DFT results

Cu$_2$O$_5$Sr$_3$ in Immm, at 600 K / DFT-r2SCAN / cubic anharmonic force as a percentage of the harmonic force at classical thermal displacements 23 / four-phonon share of heat-carrying phonon scattering in per cent 9 / coherences' conductivity κ$_C$ as a percentage of total lattice thermal conductivity 14
ZnWO4 in C2/c, at 600 K / r2SCAN+rVV10 / cubic anharmonic force as a percentage of the harmonic force at classical thermal displacements 20 / four-phonon share of heat-carrying phonon scattering in per cent 17 / coherences' conductivity κ$_C$ as a percentage of total lattice thermal conductivity 15
hetaerolite (Mn$_2$O$_4$Zn), at 300 K / r2SCAN+U / cubic anharmonic force as a percentage of the harmonic force at classical thermal displacements 16 / four-phonon share of heat-carrying phonon scattering in per cent 5 / coherences' conductivity κ$_C$ as a percentage of total lattice thermal conductivity 3
Al$_2$Cs$_2$O$_9$P$_2$ in P$\bar{1}$, at 300 K / DFT-r2SCAN / cubic anharmonic force as a percentage of the harmonic force at classical thermal displacements 14
O$_6$Pd$_3$Sr in Cmmm, at 300 K / DFT-r2SCAN / cubic anharmonic force as a percentage of the harmonic force at classical thermal displacements 14 / four-phonon share of heat-carrying phonon scattering in per cent 6 / coherences' conductivity κ$_C$ as a percentage of total lattice thermal conductivity 1
Cu$_2$HgSe$_4$Sn in Pmn2$_1$, at 300 K / r2SCAN+rVV10 / cubic anharmonic force as a percentage of the harmonic force at classical thermal displacements 24 / four-phonon share of heat-carrying phonon scattering in per cent 23 / coherences' conductivity κ$_C$ as a percentage of total lattice thermal conductivity 7
InCrF4 in C2/m, at 300 K / r2SCAN+U+rVV10 / cubic anharmonic force as a percentage of the harmonic force at classical thermal displacements 19 / four-phonon share of heat-carrying phonon scattering in per cent 25 / coherences' conductivity κ$_C$ as a percentage of total lattice thermal conductivity 16
SrSiTeO$_{6}$ in P312, No. 149, absolute temperature 300 K / DFT-r2SCAN / cubic anharmonic force as a percentage of the harmonic force at classical thermal displacements 12 / four-phonon share of heat-carrying phonon scattering in per cent 5 / coherences' conductivity κ$_C$ as a percentage of total lattice thermal conductivity 2
Mn$_4$O$_9$Ta$_2$ in P$\bar{3}$c1, at 300 K / r2SCAN+U / cubic anharmonic force as a percentage of the harmonic force at classical thermal displacements 17 / four-phonon share of heat-carrying phonon scattering in per cent 7 / coherences' conductivity κ$_C$ as a percentage of total lattice thermal conductivity 13
CoO$_7$P$_2$Sr in P2$_1$/c, at 600 K / r2SCAN+U / cubic anharmonic force as a percentage of the harmonic force at classical thermal displacements 20 / four-phonon share of heat-carrying phonon scattering in per cent 16 / coherences' conductivity κ$_C$ as a percentage of total lattice thermal conductivity 37
θ-NTa in P$\bar{6}$m2, at 300 K / DFT-r2SCAN / cubic anharmonic force as a percentage of the harmonic force at classical thermal displacements 9 / four-phonon share of heat-carrying phonon scattering in per cent 20 / coherences' conductivity κ$_C$ as a percentage of total lattice thermal conductivity 0.00
CaCuO$_2$ in Cmcm, at 600 K / DFT-r2SCAN / cubic anharmonic force as a percentage of the harmonic force at classical thermal displacements 25 / four-phonon share of heat-carrying phonon scattering in per cent 15 / coherences' conductivity κ$_C$ as a percentage of total lattice thermal conductivity 15